Within dielectric-dependent PBE0, a-Hf$_{0.7}$Ga$_{0.3}$O$_{1.85}$ deposited on SiGe$_{3}$ (remark: a learned potential made the glass; this method failed its lab check) is found to have a calculated band-gap energy of the gate insulator of 5.968 eV.